Computed values

Pd2Cu3Ga8 (Cmmm); r2SCAN meta-GGA; real part of the dielectric constant at a wavelength of 633 nm: -10; imaginary part of the dielectric function at 633 nm: 24
Tl3Y2PuS6 (C2/m, No. 12); r2SCAN+rVV10; Vzz at the Y nucleus: 1.83 ×10²¹ V/m²; asymmetry parameter of the electric field gradient at Y: 0.07
Ca2LaYS4 (P2/m, No. 10); r2SCAN meta-GGA; average volume of calcium atoms by Bader partitioning: 13.3 Å^3; average volume of lanthanum atoms by Bader partitioning: 22.0 Å^3; average volume of yttrium atoms by Bader partitioning: 15.9 Å^3; average volume of sulfur atoms by Bader partitioning: 30.1 Å^3
LaY2RhPd2Al3 (Amm2, No. 38); GGA-PBEsol; mean atomic volume: 19.8 Å3/atom
lead tetrafluoride (C2/c, No. 15); G0W0+BSE; exciton binding energy (lowest direct state): 0.899 eV
Ta8BP3 (P422, No. 89); r2SCAN meta-GGA; density of states N(E) averaged over approximately EF ± 0.4 eV: 0.492 states/eV per atom
Ti10GeSb6 (P-31m, No. 162); r2SCAN meta-GGA; interband imaginary permittivity ε″ at 3 eV: 11; interband imaginary permittivity ε″ at 5 eV: 12
Rb2AlGaS4 (Pm, No. 6), 2 + 2 superlattice; r2SCAN meta-GGA (remark: doubtful); hole effective mass mh* harmonically averaged over directions: 2.444 m_e